Q: What does r²SCAN give for Ti₁₂AlSn₃ (Pmmm, orthorhombic)?
A: The net moment is 0.75 μB per atom.

Q: What does GGA-PBEsol give for ZrTiPdPtSi2 (I212121)?
A: The mean electron mass is 0.54 electron masses.

Task: estimate the r2SCAN+U result for alpha-CaCr₂O₄ (at 600 kelvin).
Answer: frequency below which heat is carried in 100 nm grains (50%) 118 cm-1 and frequency below which heat is carried in 100 nm grains (90%) 288 cm-1

Q: What does GGA-PBEsol give for Cr2Ru3Al (P-3m1)?
A: The volume is 12.8 Å³ per atom.

Q: What does r²SCAN give for Mg₃IrZn₂ (P2/m, monoclinic)?
A: The elastic constant (C44) is 72.0 GPa, the elastic constant (C55) is 16.9 GPa, the elastic constant (C66) is 84.1 GPa, the elastic constant (C25) is 0.2 GPa and the elastic constant (C35) is 0.1 GPa.

Q: What does r²SCAN give for Pb₃Bi₂Te₆ (Fddd, orthorhombic)?
A: The electronic permittivity is 31.86.

Q: What does r²SCAN give for BaRh2Sn2 (Fddd)?
A: The unscreened plasma energy of free electrons is 2.69 eV, the least unscreened plasma energy over polarisations is 2.52 eV, the lowest plasmon is 11.35 eV, the plasmonic quality −ε1/ε2 at 633 nm is 0.00, the sunlight absorbed by an opaque piece is 51 % and the daylight through a 10 nm film is 41 %.

Q: What does HSE06 with spin–orbit coupling give for electrons as charge carriers in MgBe₂N₂ (P-3m1, trigonal)?
A: The Seebeck coefficient at 300 K (doping 1e+18 per cm³) is -575 μV/K, the Seebeck coefficient at 300 K (doping 1e+19 per cm³) is -378 μV/K, the Seebeck coefficient at 300 K (doping 1e+20 per cm³) is -184 μV/K and the Seebeck coefficient at 300 K (doping 1e+21 per cm³) is -44 μV/K.

Q: What does r²SCAN give for BaTe (P6₃/mmc, hexagonal) (under 1.5 GPa)?
A: The lowest optical phonon at the zone centre (negative if imaginary) is 61.65 cm⁻¹, the mean electronic relative permittivity is 5.413, the long-wavelength refractive index (mean over directions) is 2.327 and the birefringence (extraordinary less ordinary index) is 0.030.
In the lab, BaTe (cubic, Fm-3m) at ambient pressure shows a refractive index of 2.44 (at 589 nm, 298 K). In the lab, BaTe (rock-salt, Fm-3m) at ambient pressure shows an electronic permittivity of 5.3.

Q: What does r2SCAN+rVV10 give for MgTiFe4 (F-43m) (+1% uniaxial strain along [111]) (remark: doubtful)?
A: The net moment is 1.25 μB per atom.

Task: estimate the r²SCAN result for a (010)-oriented surface of W₃CrB₄ (Imm2, orthorhombic) (7.7-Å-thick slab) (remark: doubtful).
Answer: surface energy 3.72 J/m²

Q: What does r2SCAN+rVV10 give for SrYAgTe2Se (Cmcm)?
A: The rms displacement along one axis at 298 K (Ag) is 0.128 Å, the rms displacement along one axis at 298 K (Sr) is 0.117 Å, the rms displacement along one axis at 298 K (Y) is 0.097 Å, the rms displacement along one axis at 298 K (Te) is 0.099 Å and the rms displacement along one axis at 298 K (Se) is 0.100 Å.